DFT results

1. BiNbSe₄ (space group Cmmm, No. 65): AM05 unit-cell volume (Z = 2) 333.3 Å³
2. Ni4Mo11N16 (space group P3m1): r2SCAN meta-GGA unit-cell volume 306.9 Å³, number of atoms in the cell 31